{"formula": "Nb5V2Mo4", "sg": "C2/m", "xc": "DFT (r2SCAN)", "energy above hull [meV/atom]": 70, "cohesive energy [eV/atom]": 5.87, "states at Fermi level [per eV per atom]": 0.85, "unenhanced Sommerfeld coefficient [mJ/(mol K²)]": 22.1, "density [g/cm³]": 8.85}
{"formula": "Sc3Ru2PdIn3", "sg": "P-62m", "case": "(10-10) surface, 13.2 Å film", "xc": "PBEsol+DMFT", "electronic heat capacity coefficient γ [mJ/(mol K²)]": 19.764}
{"formula": "Hg2Tl6Te3", "sg": "P-1", "xc": "r2SCAN+rVV10", "energy above hull [meV/atom]": 64, "cohesive energy [eV/atom]": 2.32, "states at Fermi level [per eV per atom]": 0.09, "unenhanced Sommerfeld coefficient [mJ/(mol K²)]": 2.3, "density [g/cm³]": 9.31, "formation energy with spin-orbit coupling [eV/atom]": -0.174}
{"formula": "K3Be2F8", "sg": "R-3m", "xc": "DFT (r2SCAN)", "energy above hull [meV/atom]": 48, "cohesive energy [eV/atom]": 4.37, "states at Fermi level [per eV per atom]": 0.97, "unenhanced Sommerfeld coefficient [mJ/(mol K²)]": 29.8, "density [g/cm³]": 2.64}